Computed values

crystal  space group  theory  result
BaCoRhGe2  I-4m2  DFT-PBEsol  cell volume V (Z = 2) 198.7 Å³
orthorhombic YNiSi3  Cmmm, No. 65  DFT-PBEsol  cell volume V 318.8 Å³; number of atoms in the cell 20
trigonal HfHgS2  P3m1, No. 156  PET-OMat-S (machine-learned potential)  cell volume V (Z = 1) 117.1 Å³
rock-salt HfN  -  DFT (LDA)  cell volume V (Z = 4) 89.20 Å³
NiAl2In  P2/m  PET-OMAD-S (machine-learned potential)  cell volume V (Z = 2) 130.7 Å³; volume per atom 16.33 Å³
hexagonal Nb4Mo9N14  P63/m, No. 176  DFT-r2SCAN  cell volume V 569.7 Å³; number of atoms in the cell 54
HfZr3N4  P4/mmm  PET-OMat-S (machine-learned potential)  cell volume V 96.11 Å³; number of formula units Z 1
monoclinic Sr2AuBiO6  C2/m, No. 12  DFT (LDA)  cell volume V (Z = 2) 291.8 Å³
monoclinic CuNb2O6  P21/c, No. 14  DFT-r2SCAN  cell volume V (18 atoms) 206.8 Å³; volume per atom 11.49 Å³
hexagonal WMoN2  P-6m2, No. 187  DFT-r2SCAN  cell volume V 161.8 Å³; number of formula units Z 4; volume per atom 10.11 Å³
rhombohedral Mo3Se4  R-3m, No. 166  PBE+D3(BJ)  cell volume V (hexagonal axes) 369.2 Å³; number of atoms in the cell 21
Gd3NbO7  C2221  DFT-r2SCAN  cell volume V (44 atoms) 607.0 Å³
tetragonal BaZn2InSn  I-4m2, No. 119  r2SCAN+SOC  cell volume V 252.3 Å³; number of formula units Z 2
tetragonal ordered Ba0.5Sr0.5HfO3  P4/mmm, No. 123  SevenNet-l3i5 (machine-learned potential)  cell volume V (10 atoms) 145.2 Å³; volume per atom 14.52 Å³
trigonal NaCrTe2  P-3m1, No. 164  DFT-PBEsol  cell volume V (4 atoms) 101.5 Å³
TlCu3Se2  C2/m  r2SCAN+SOC  cell volume V 471.3 Å³; number of atoms in the cell 24; volume per atom 19.64 Å³